amorphous zirconium-copper (62 at.% Zr and 38 at.% Cu) | DFT (r2SCAN) (remark: a learned potential made the glass) | density 7.131 g/cm³ | formation energy -0.018 eV/atom
chernovite (YAsO$_{4}$) | DFT (r2SCAN) | density 4.81 g/cm³ | energy above competing phases -188 meV/atom | cohesive energy 5.65 eV/atom; vs experiment: density = 4.87 g/cm³ (chernovite)
Bi1 Ga1 La1 P1 (C222$_{1}$, orthorhombic) | DFT (r2SCAN) | density 7.209 g/cm³ | mean distance to the nearest neighbour 2.811 Å | lattice constant a 4.258 Å | lattice constant b 22.70 Å | lattice constant c 4.275 Å | mean distance from the P site to its 2 nearest neighbours 2.517 Å
MoO$_{3}$-II (P2$_{1}$/m, monoclinic) | r2SCAN+D4 | density 4.76 g/cm³ | energy above competing phases 26 meV/atom; vs experiment: MoO3 (Pnma): density = 4.7 g/cm³ (given as relative density)